r²SCAN run on Fr2AgCmF6 (Fm-3m) finished: atomic volume = 21.1 Å³ per atom
r²SCAN run on Al7Ga2Mo2 (C2/m, no. 12) finished: DOS at the Fermi level = 0.26 per eV per atom